Calculated properties

* SrMoF6 (strontium molybdenum fluoride) (Fm-3m, no. 225): WC (remark: other calculations of this phase find no net moment) magnetic moment per formula unit 2.0 μB
* Th3NbSn5 intermetallic (P6_3/mcm, no. 193): r²SCAN total magnetic moment 0.00 μB/formula unit
* AgAsCu2S4 (Pmn2_1, no. 31): r²SCAN magnetic moment 0.00 μB/formula unit
* weberite-type Ca2O7Sb2: r²SCAN total spin moment 0.00 μB per formula unit
* Ag2CsHS2 (P3m1, no. 156): r²SCAN magnetic moment per formula unit 0.00 μB
* B4CoCr2FeMo2 (P2/m, no. 10): PBE (remark: another spin order may be lower) total magnetic moment per formula unit 2.22 μB
* PbFCl-type CaBrF (P4/nmm): r²SCAN total spin moment per formula unit 0.00 μB
* W2RuC (tungsten ruthenium carbide) (P-3m1, no. 164): r²SCAN net magnetic moment 0.00 μB/formula unit
* Sc6AuZn5 (Cmmm): r²SCAN total magnetic moment 0.00 μB/formula unit
* BaPd4As4 (barium palladium arsenide) (I4/m, no. 87): r²SCAN magnetic moment 0.00 μB per formula unit
* Zr3RuOs2 intermetallic (P-3m1, no. 164): r²SCAN magnetic moment per formula unit 0.00 μB
* Na6AmO6 (sodium americium oxide) (R-3, no. 148): r²SCAN total magnetic moment per formula unit 0.00 μB
* TiVGaC (titanium vanadium gallium carbide) (P6_3mc, no. 186): r²SCAN total spin moment per formula unit 0.00 μB
* Br5ClCs2Pu (Cm, no. 8): PBEsol (remark: other calculations of this phase find no net moment) M_tot per f.u. 4.00 μB
* Au4FK5O8 (Pmmm, no. 47): r²SCAN net magnetic moment 0.00 μB/formula unit
* Li3YbSb2 (lithium ytterbium antimonide) (P-3m1, no. 164): r²SCAN total spin moment per formula unit 0.00 μB
* BaOsF6 (barium osmium fluoride) (R-3, no. 148): WC magnetic moment per formula unit 2.0 μB
* NbMn4Cd intermetallic (F-43m, no. 216): r²SCAN (remark: another spin order may be lower) magnetic moment per formula unit 12.97 μB
* STe2Y2 (Cmcm, no. 63): r2SCAN+rVV10 total spin moment per formula unit 0.00 μB
* Li2Se (lithium selenide) (Pnma, no. 62): r²SCAN net magnetic moment 0.00 μB/formula unit
* LaAgAl3 intermetallic (I4mm, no. 107): r²SCAN magnetic moment per formula unit 0.00 μB
* In3S2Se3Ti (Pm, no. 6): r2SCAN+rVV10 (remark: the magnetic order is undecided) magnetic moment 0.70 μB/formula unit
* BaNa2O4Si (P2_13, no. 198): r²SCAN total magnetic moment per formula unit 0.00 μB
* Sr2RuSnO6 (I4/m): RPBE (remark: another spin order may be lower) net moment 2.0 μB/formula unit